1. Ba2CrTaS6 [Fm-3m]: r2SCAN cell volume per atom 22.4 Å3/atom
2. ZnGaInO$_{4}$ [P2/m], Sn at the Ga position neighboring N at the O position, an ordered alloy: HSE06 E$_{b}$ for N$_{O}^{×}$ + Sn$_{Ga}^{•}$ -> (N$_{O}$–Sn$_{Ga}$)$^{•}$ (> 0 is attractive) 0.00 eV, E$_{b}$ for N$_{O}$′ + Sn$_{Ga}^{•}$ -> (N$_{O}$–Sn$_{Ga}$)$^{×}$ (> 0 is attractive) 0.81 eV
3. RhCs$_{2}$Br$_{2}$F$_{4}$ [I4/mmm]: r²SCAN+rVV10 shifted to the HSE06 gap computed absorption edge offset above E$_{g}$ 1.66 eV, direct absorption onset at α = 10 μm⁻¹ 3.57 eV, absorption coefficient at 589 nm from direct transitions 0.50 per μm, ideal PCE at 0.5 μm absorber thickness (direct transitions only) 5.1 %
4. Cu$_{2}$O$_{5}$S [C2/m]: r2SCAN energy separation to the next valence band of the same spin 0.00 eV
5. HgAgCl$_{4}$ [P2$_{1}$/c]: r²SCAN+rVV10 ρ$_{calc}$ 4.99 g/cm^3, E$_{hull}$ (compound itself excluded from the hull) 32 meV atom⁻¹, cohesive energy per atom 2.18 eV atom⁻¹, electronic density of states at the Fermi level N(E$_{F}$) 0.32 per eV per atom
6. GaP0.6875Sb0.3125/AlAs0.9375P0.0625 on GaAs(110): HSE06 with spin–orbit coupling conduction band offset ΔE$_{c}$ (positive if lower in GaP$_{0.6875}$Sb$_{0.3125}$) -0.276 eV, valence band offset ΔE$_{v}$ (positive if lower in AlAs$_{0.9375}$P$_{0.0625}$) 0.785 eV, computed band gap E$_{g}$ of GaP$_{0.6875}$Sb$_{0.3125}$ 1.477 eV, computed band gap E$_{g}$ of AlAs$_{0.9375}$P$_{0.0625}$ 1.986 eV
7. ordered BaZr$_{0.5}$Ti$_{0.5}$O$_{3}$ [Fm$\bar{3}$m], neutral vacancy on the Zr sublattice, Zr-rich: r2SCAN formation energy without structural relaxation 18.04 eV, Δμ$_{tot}$ 2 μ_B
8. C$_{30}$H$_{32}$N$_{4}$O$_{2}$S$_{2}$ [P$\bar{1}$]: r²SCAN+rVV10 mean Bader charge on carbon atoms 0.17 e, mean Bader charge on hydrogen atoms 0.08 e, mean Bader charge on oxygen atoms -1.16 e, mean Bader charge on nitrogen atoms -1.32 e, mean Bader charge on sulfur atoms -0.02 e
9. Fe$_{3}$Fr$_{2}$F$_{8}$ [C2/m]: r²SCAN+U computed bandgap 2.40 eV
10. SnPb$_{2}$Se$_{2}$Te [P$\bar{3}$m1], +3% biaxial strain in the (10-10) plane: r2SCAN strain energy per atom 13.12 meV atom⁻¹, half-trace of the in-plane stress tensor (compression negative) 2.236 GPa
11. CaBe2(PO4)2 [P21/c]: r2SCAN single-crystal elastic constant C46 -6.4 GPa
12. C$_{18}$H$_{6}$F$_{6}$N$_{2}$O$_{4}$ [P2$_{1}$/c], Cl at the F position, site 4e at 0.33 0.02 0.72, in equilibrium with the phases into which the crystal would decompose: r²SCAN+rVV10 with HSE06 band edges defect formation energy at the valence band maximum (q = 0) 0.85 eV
13. Al$_{5}$Sr$_{5}$Si [P$\bar{6}$m2]: r2SCAN (remark: metallic, and in good metals electrons carry most of the heat) B/G ratio 1.70, longitudinal speed of sound 4.66 km/s, shear sound velocity 2.68 km/s, Debye sound velocity v$_{D}$ 2.97 km/s, T$_{D}$ 292 K, minimum lattice thermal conductivity κ$_{min}$ 0.61 W/(m·K)
14. CuNbO3 [P21/c], W on Nb's site: r²SCAN with HSE06 band edges (remark: further charges may be stable) N$_{unpaired}$ (q = +1) 0.00, N$_{unpaired}$ (q = 0) 1
15. Cd4Zn2S3Te3 [P3m1]: r²SCANh computed bandgap 1.08 eV
16. CaS(100) [Fm$\bar{3}$m]/BaTiO$_{3}$(100) [P4mm] interface, fit 2: r²SCAN+rVV10 with HSE06 band edges valence band offset ΔE$_{v}$ (positive if lower in BaTiO$_{3}$) 1.65 eV, conduction band offset ΔE$_{c}$ (positive if lower in BaTiO$_{3}$) 1.77 eV
17. InAlPAs [P3m1], +3% uniaxial strain along [1-100]: GFN1-xTB (tight binding) strain energy per atom 3.957 meV atom⁻¹, axial stress under uniaxial loading (tensile positive) 1.832 GPa
18. CaLaY2Te4 [Imma], Imma order with 46% unlike pairs: optB86b-vdW (remark: doubtful: it includes the strain energy of another functional's geometry) E$_{form}$ -1.51 eV atom⁻¹
19. Tl6CdCl8 [Fm-3m]: r²SCAN+rVV10 minimum cadmium–chlorine bond distance d$_{min}$ 2.66 Å, minimum thallium–chlorine bond distance d$_{min}$ 3.15 Å
20. AlVIr$_{2}$ [P4/mmm]: r2SCAN number of electrons in occupied 5d states per Ir atom 8.1, mean energy of the filled iridium 5d states measured from the Fermi level -3.55 eV, number of electrons in occupied 3d states per V atom 3.8, mean energy of the filled vanadium 3d states measured from the Fermi level -2.38 eV, number of electrons in occupied 3p states per Al atom 2.3, mean energy of the filled aluminum 3p states measured from the Fermi level -5.02 eV
21. MgCu$_{2}$SiTe$_{4}$ [I$\bar{4}$2m], electron carriers: r²SCAN with spin–orbit coupling (remark: The undoped crystal's own electrons and holes change the coefficient by 10 μV/K or more up to 10¹⁸ per cm³ at 900 K, and the second set's often at heavier doping and lower temperature too. Those values hang on the gap, and on giving electrons and holes the same relaxation time. r2SCAN usually makes a gap too narrow. HSE06 gives these bands a gap of 1.37 eV) maximum PF/τ at 300 K 7.9 ×10¹⁰ W/(m K² s), maximum PF/τ at 600 K 22 ×10¹⁰ W/(m K² s), maximum PF/τ at 900 K 35 ×10¹⁰ W/(m K² s)
22. TlH$_{3}$S$_{2}$ [P$\bar{1}$]: r²SCAN+rVV10 shifted to the HSE06 gap refractive index at 589 nm for light polarized at 35° to b 2.12, n(589 nm) at 52° from the a axis 2.26, refractive index at 30° from [001] at a wavelength of 589 nm 2.53
23. Ga$_{3}$N$_{2}$P [P31m]: PBEsol lowest q = 0 optical phonon frequency ν$_{opt}$ (minus sign if imaginary) 103.7 cm-1
24. GaCuPdSr [R3m]: r2SCAN bulk modulus K 62 GPa